LiHfIrGe (space group F-43m) by BEEF-vdW -> heat of formation -0.70 eV per atom
BaAg2AlS4 (space group I-42m) by HSE06 -> heat of formation -1.04 eV per atom
Re3Si (space group Pm-3n) by WC (remark: doubtful: it includes the strain energy of another functional's geometry) -> heat of formation 0.24 eV per atom; vs experiment: Re3Si (phase not stated): formation enthalpy = -12.6 kcal/mol (298 K)
La5InSe8 (space group I-4) by r²SCAN+rVV10 -> heat of formation -2.13 eV per atom